First-principles data

1. zinc-blende GaP (F$\bar{4}$3m, cubic), Si-Te pair (Si$_\text{Ga}$–Te$_\text{P}$): hybrid DFT (HSE06) (remark: shallow levels aren't counted) highest stable charge 2 e, lowest stable charge 0 e